FePt (iron platinum) (No. 12); MEAM (force field); volume of the conventional unit cell 107.5 Å³; number of atoms in the cell 8
La₂ScAlO₆ (No. 123); GGA-PBE; volume of the conventional unit cell (Z = 1) 123.6 Å³
MnP-type WP (Pnma); PET-OMAD-S (machine-learned potential); volume of the conventional unit cell (Z = 4) 114.4 Å³
AsSe₃S₂F (No. 1); HSE06+D3(BJ); volume of the conventional unit cell (7 atoms) 167.1 Å³
Mg₂Ge₂P₃As (No. 6); HSE; volume of the conventional unit cell 366.3 Å³; number of formula units Z 2
IrAsS₃ (No. 62); r2SCAN+rVV10; volume of the conventional unit cell (Z = 4) 370.6 Å³; volume per atom 18.53 Å³
Si₂GeC (No. 115); PET-OMAD-S (machine-learned potential); volume of the conventional unit cell 59.90 Å³; number of formula units Z 1
In₅P₂As₃ (No. 119); HSE; volume of the conventional unit cell 546.6 Å³; number of atoms in the cell 20
ScYAlN₃ (No. 9); GGA-PBE; volume of the conventional unit cell (24 atoms) 333.7 Å³; volume per atom 13.90 Å³
VZnAl2 (I4/mmm); r²SCAN; volume of the conventional unit cell 116.1 Å³; number of atoms in the cell 8; volume per atom 14.51 Å³
PdNiB (No. 31); SevenNet-l3i5 (machine-learned potential); volume of the conventional unit cell (6 atoms) 68.36 Å³
CaAgPuCl6 (P-31c); r2SCAN+rVV10; volume of the conventional unit cell (Z = 2) 486.7 Å³; volume per atom 27.04 Å³
Sc2Ti2Ni7Pd5 (I-42m); MACE-MPA-0 (machine-learned potential); volume of the conventional unit cell 440.8 Å³; number of formula units Z 2
TiSn₇O₁₆ (No. 71); r²SCAN; volume of the conventional unit cell 571.2 Å³; number of formula units Z 2
Fe₃Al₂Si₃ (No. 2); r2SCAN+rVV10; volume of the conventional unit cell 190.4 Å³; number of atoms in the cell 16
Cs₂Pu₂Cl₇ (No. 65); r2SCAN+U; volume of the conventional unit cell 754.8 Å³; number of formula units Z 2; volume per atom 34.31 Å³
RbCuSe (No. 63); r2SCAN+rVV10; volume of the conventional unit cell (Z = 4) 420.4 Å³
Ag2AlCrO4 (P-3m1); r2SCAN+U; volume of the conventional unit cell 91.76 Å³; number of atoms in the cell 8
Pd₃Sn (No. 59); PET-OMAD-S (machine-learned potential); volume of the conventional unit cell (Z = 2) 125.4 Å³; volume per atom 15.67 Å³
YSc₃Si₆N₈O₆ (No. 8); GGA-PBEsol; volume of the conventional unit cell 532.1 Å³; number of atoms in the cell 48
HfMoO5 (P41212); r2SCAN+rVV10; volume of the conventional unit cell 446.9 Å³; number of atoms in the cell 28
La₂FeTiO₆ (No. 225); GGA-PBEsol; volume of the conventional unit cell 474.7 Å³; number of formula units Z 4
Hf₄Pt₃Ag (No. 6); SevenNet-0 (machine-learned potential); volume of the conventional unit cell (Z = 1) 154.1 Å³; volume per atom 19.27 Å³
CdHg₃Te₄ (No. 160); PET-OMat-S (machine-learned potential); volume of the conventional unit cell (hexagonal axes) 885.1 Å³; number of atoms in the cell 24